Computed values

InGaO3 (I4/mcm)
functional: r2SCAN meta-GGA
conventional cell volume: 216.1 Å³
number of formula units Z: 4

tetragonal VCr7 (#139)
functional: r2SCAN+rVV10
cell volume: 183.0 Å³
number of atoms in the cell: 16
volume per atom: 11.44 Å³

orthorhombic SnGe2S6 (#43)
functional: DFT (PBE)
unit-cell volume (Z = 8): 2241 Å³

monoclinic Sr2AlTe4 (#11)
functional: PET-OMAD-S (machine-learned potential)
unit cell volume (Z = 2): 453.2 Å³

palmierite-type Ba3V2O8
functional: optB86b-vdW
unit-cell volume (hexagonal axes, 39 atoms): 613.5 Å³
volume per atom: 15.73 Å³

Ba2LaAg5Se6 (C2/m)
functional: r2SCAN+rVV10
volume of the conventional unit cell: 726.3 Å³
number of formula units Z: 2

tetragonal Fe4Ir2AlSi (#115)
functional: r2SCAN meta-GGA
unit cell volume: 100.0 Å³
number of atoms in the cell: 8
volume per atom: 12.50 Å³

Cd4SbAsI2 (I-4)
functional: r2SCAN meta-GGA
unit cell volume (16 atoms): 576.8 Å³

orthorhombic HoCoC2 (#38)
functional: r2SCAN meta-GGA
unit cell volume: 93.60 Å³
number of atoms in the cell: 8
volume per atom: 11.70 Å³

monoclinic Al5Sb2As3 (#8)
functional: PET-OMAD-S (machine-learned potential)
unit cell volume (20 atoms): 504.0 Å³
volume per atom: 25.20 Å³

hexagonal Pt4Sn3Ge (#194)
functional: r2SCAN meta-GGA
conventional cell volume: 314.4 Å³
number of formula units Z: 2

orthorhombic CdZnS2 (#31)
functional: HSE06 hybrid DFT
volume of the unit cell: 180.4 Å³
number of formula units Z: 2
volume per atom: 22.55 Å³

hexagonal LaRh3Zn2 (#191)
functional: r2SCAN meta-GGA
volume of the unit cell: 103.3 Å³
number of atoms in the cell: 6
volume per atom: 17.21 Å³

fcc La (Fm-3m)
functional: r2SCAN meta-GGA
unit cell volume: 147.2 Å³
number of atoms in the cell: 4

MgZr2N3Cl (P4/mmm)
functional: optB86b-vdW
cell volume (7 atoms): 96.07 Å³
volume per atom: 13.72 Å³

trigonal RbSi (#156)
functional: DFT-LDA
unit cell volume: 137.5 Å³
number of atoms in the cell: 4
volume per atom: 34.37 Å³

rhombohedral Cd5Se2Te3 (#160)
functional: PBE+D3(BJ)
unit cell volume (hexagonal axes): 966.7 Å³
number of formula units Z: 3

tetragonal Bi2NiO4 (#130)
functional: r2SCAN+rVV10
volume of the unit cell (28 atoms): 399.3 Å³

tetragonal HgMn6Te7 (#119)
functional: r2SCAN meta-GGA
cell volume (Z = 2): 919.6 Å³

orthorhombic Sc4GeC2 (#63)
functional: r2SCAN meta-GGA
cell volume V: 455.6 Å³
number of formula units Z: 4

diamond cubic Si (#227)
functional: PBEsol+SOC
unit cell volume (8 atoms): 160.6 Å³
volume per atom: 20.08 Å³

orthorhombic HfGeO4 (#65)
functional: r2SCAN meta-GGA
cell volume (Z = 2): 131.4 Å³

hexagonal Ru2Rh (#194)
functional: PET-OMAD-S (machine-learned potential)
unit-cell volume (6 atoms): 80.09 Å³
volume per atom: 13.35 Å³

monoclinic CaLaRu2Si4 (#6)
functional: r2SCAN meta-GGA
unit cell volume (Z = 1): 148.7 Å³
volume per atom: 18.59 Å³